| compound | space group | method | result |
|---|---|---|---|
| La2YSi2 | P4/mbm | r²SCAN | NN Y–Si separation 3.02 Å; NN La–Si separation 3.07 Å |
| BaSr₂CuF₈ | P-1, No. 2 | r²SCAN+U | NN Cu–F separation 1.89 Å; NN Sr–F separation 2.40 Å; NN Ba–F separation 2.55 Å |
| K₄La₃NpTe₈ | R-3m, No. 166 | r²SCAN+rVV10 | NN Np–Te separation 3.19 Å; NN La–Te separation 3.23 Å; NN K–Te separation 3.51 Å |
| Mg₂Al₅ | C2/c, No. 15 | r²SCAN | closest Al–Al contact distance 2.82 Å; NN Mg–Al separation 2.89 Å |